{"formula": "Au₄Sc", "sg": "No. 87", "case": "(301) surface", "xc": "r2SCAN", "surface energy [J m⁻²]": 1.29}